DFT results

double perovskite Nd₂NiRuO₆
functional: DFT (r2SCAN)
remark: 4f moments left out
net moment per formula unit: 0.00 μB